DFT results

Task: estimate the MACE-MPA-0 (machine-learned potential) result for orthorhombic Tl2GeClBr3 (Immm, No. 71).
Answer: ΔEf -0.91 eV per atom

Q: What does SCAN give for trigonal BeZnSeTe (P3m1, No. 156) (remark: doubtful: it includes the strain energy of another functional's geometry)?
A: The ΔEf is -0.58 eV per atom.

Q: What does r2SCAN meta-GGA give for Ti5Mo2Zn2C6 (P-3m1)?
A: The ΔEf is -0.67 eV per atom.

Task: estimate the GGA-PBEsol result for Cu5Ag4 (I4/m).
Answer: ΔEf 0.13 eV per atom